{"formula": "InB2As2Sb", "sg": "Imm2", "xc": "r²SCAN", "V/N [A^3/atom]": 18.8}
{"formula": "LaBiGa2O6", "sg": "R3", "xc": "CAM-B3LYP+SOC", "V/N [A^3/atom]": 12.0}
{"formula": "NASICON-type SrTi₄(PO₄)₆", "case": "hole-type charge carriers", "xc": "HSE06 + spin-orbit coupling", "remark": "The holes are so heavy that they may hop rather than move in bands, which the calculation assumes", "thermoelectric power (TEP) at 600 K with doping of 1e+18 per cubic centimetre [μV/K]": 810, "thermoelectric power (TEP) at 600 K with doping of 1e+19 per cubic centimetre [μV/K]": 612, "thermoelectric power (TEP) at 600 K with doping of 1e+20 per cubic centimetre [μV/K]": 413, "thermoelectric power (TEP) at 600 K with doping of 1e+21 per cubic centimetre [μV/K]": 211}
{"formula": "orthorhombic Pr₂Pd₃P₄", "sg": "C222", "xc": "r²SCAN", "elastic shear modulus [GPa]": 61, "Young's modulus [GPa]": 157}